Task: estimate the r²SCAN result for Ag1 Cu1 Nb10 (space group Cmmm) (1/1 superlattice).
Answer: calculated density 8.747 g/cc, average nearest-neighbor distance 2.782 Å, cell length a 4.600 Å, lattice constant b 13.44 Å, c-axis lattice parameter 6.759 Å and average distance from Cu to its 14 nearest neighbors 3.001 Å

Task: estimate the r2SCANh result for In1 O24 Sn7 Sr8 (space group P-1).
Answer: calculated density 6.35 g/cc and energy above the lowest-energy combination of other phases 38 meV per atom

Task: estimate the r2SCAN+U result for Cu1 F6 Mo1 (space group I4/mmm).
Answer: calculated density 3.63 g/cc

Q: What does r²SCAN give for FeCoSiB glass (atomic ratio Fe:Co:Si:B = 56:20:8:16) (remark: a learned potential made the glass)?
A: The mass density (ρ) is 7.33 g/cc.

Q: What does HSE06+D3 give for AlAsGeSe (space group P3m1)?
A: The calculated density is 4.214 g/cc, the average nearest-neighbor distance is 2.442 Å, the cell length a is 3.763 Å, the c-axis lattice parameter is 8.146 Å and the average of the 4 shortest interatomic distances from the Ge site is 2.450 Å.

Q: What does r2SCAN+rVV10 give for Cd8 Hg3 Mo1 Te12 (space group P1)?
A: The calculated density is 6.28 g/cc, the energy above the lowest-energy combination of other phases is 116 meV per atom and the cohesive energy Ec is 2.33 eV/atom.

Task: estimate the r²SCAN result for barium zincate (space group P3121).
Answer: calculated density 5.80 g/cc, energy above the lowest-energy combination of other phases -11 meV per atom and cohesive energy Ec 4.56 eV/atom

Task: estimate the r2SCAN+rVV10 result for amorphous Ta–La–Ti–Si–O (11.3 at.% Ta, 9.9 at.% La, 8.9 at.% Ti, 3 at.% Si and 66.9 at.% O) (remark: a learned potential made the glass).
Answer: mass density (ρ) 6.052 g/cc, modulus of elasticity 91.373 GPa, average cation coordination number 6.080, bond length averaged over all bonds 2.149 Å and formation energy -3.357 eV/atom

Task: estimate the r²SCAN result for Ag1 Au1 Pd3 Sn1 (space group Pm).
Answer: calculated density 12.41 g/cc, average nearest-neighbor distance 2.774 Å, average distance from Ag to its 12 nearest neighbors 2.872 Å and average distance from Au to its 12 nearest neighbors 2.873 Å

Task: estimate the r²SCAN result for amorphous Fe53Co31B16 (remark: a learned potential made the glass).
Answer: mass density (ρ) 7.78 g/cc

Q: What does r²SCAN give for Al8 Co2 Fe1 (space group Immm)?
A: The calculated density is 4.33 g/cc, the energy above the lowest-energy combination of other phases is 61 meV per atom, the cohesive energy Ec is 4.18 eV/atom and the Fermi-level density of states is 0.19 per eV per atom.

Q: What does r2SCAN+rVV10 give for amorphous Si90Mg10 oxynitride with 25% N (remark: a learned potential made the glass)?
A: The mass density (ρ) is 2.49 g/cc.